Q: What does WC give for Cu₃Mo (No. 59)?
A: The density of states within about 0.4 eV of the Fermi level is 0.846 states/eV per atom.